Simulation summary

| compound | method | remark | result |
|---|---|---|---|
| R-3m Bi₃Se₄(0001)/P6₃/mmc boron nitride (0001) interface | r²SCAN+rVV10 | this method failed a lab check: work of separation | interface separation energy 0.28 J m-2 |
| Pmn21 Cu2MgSiSe4(010) on P63/m LaBr3(10-10) | r²SCAN+rVV10 with HSE06 band edges | - | valence band discontinuity ΔE_v (positive if higher in Cu₂MgSiSe₄) 2.05 eV; conduction band discontinuity ΔE_c (positive if higher in Cu₂MgSiSe₄) -0.241 eV |